DFT results

| compound | symmetry | case | theory | remark | result |
|---|---|---|---|---|---|
| F2H3 | P1 | - | HSE06+BSE | - | binding energy of the lowest direct exciton 3.507 eV; energy of the lowest bright exciton 7.570 eV; refractive index at 589 nm with excitons 1.318 |
| BaYSe2F | P4/mmm | neutral Y vacancy, 30-atom cell | PBEsol | - | calculated widest gap near the Fermi level 1.785 eV; calculated gap between filled and empty levels 0.000 eV |
| ClO2SbSr | P21/m | (010) facet, film thickness 12.5 Å | PBEsol | - | surface electron affinity 2.1 eV |
| amorphous Hf0.85Si0.15O0.8N0.8 | - | - | r2SCAN+rVV10 | a learned potential made the glass; this method failed its lab check; its conductivities tend to be low | Allen-Feldman thermal conductivity at 300 K 0.761 W/(m K); thermal diffusivity at 300 K 0.316 mm²/s |
| PdS4U | P2/m | - | r2SCAN+rVV10 | - | net magnetic moment 0.0 μB per atom |
| W4MoS7Se3 | Cm | neutral W interstitial, 30-atom cell | HSE06 | - | calculated widest gap near the Fermi level 0.353 eV; calculated gap between filled and empty levels 0.000 eV |
| Ag2Ga3 | C2/c | - | r2SCAN | - | volume 18 Å³ per atom |
| Br5ClRb2Tc | I4mm | - | r2SCAN+rVV10 shifted to the HSE06 gap | - | calculated onset above band gap 0.26 eV; onset of direct absorption at 10 per μm 3.00 eV; direct absorption at 589 nm 0.00 per μm; efficiency of an ideal solar cell 0.5 μm thick by direct absorption 6.3 % |
| Co2PtTe6 | P-31m | - | r2SCAN+rVV10 | - | volume 23 Å³ per atom |
| F2NiSn2Te2 | P-4m2 | - | r2SCAN | - | unscreened plasma energy of free electrons 3.63 eV; least unscreened plasma energy over polarisations 0.43 eV; lowest plasmon 1.34 eV; width of clear window above plasmon 0.00 eV; sunlight absorbed by an opaque piece 55 %; daylight through a 10 nm film 36 % |
| C17H14CoN2O4 | P-1 | - | r2SCAN+rVV10 | - | field gradient Vzz (Co) -6.72 ×10²¹ V/m²; field gradient's asymmetry (Co) 0.32; quadrupole coupling size (Co) 68.2 MHz; highest NQR line (Co) 14.5 MHz |
| NbC in contact with Ga2AsSb (110) | - | - | r2SCAN | - | interface energy 0.60 J/m² |
| Br3GaRb | P21/c | - | r2SCAN+rVV10 | - | volume 35 Å³ per atom |
| BClGd4O7 | P21/c | 155Gd Mössbauer spectroscopy | r2SCAN | - | mean isomer shift against a source in SmPd3 0.53 mm/s |
| potassium metatitanate | Cmcm | n-type conduction | r2SCAN+SOC | - | highest power factor over relaxation time (300 K) 8.1 ×10¹⁰ W/(m K² s); highest power factor over relaxation time (600 K) 17 ×10¹⁰ W/(m K² s); highest power factor over relaxation time (900 K) 20 ×10¹⁰ W/(m K² s) |
| Cu2HgO4 | C2/m | - | Meep, on r2SCAN with the gap of HSE06 | - | wire-grid extinction ratio at 248 nm 22.5 dB; wire-grid transmittance at 248 nm 45 % |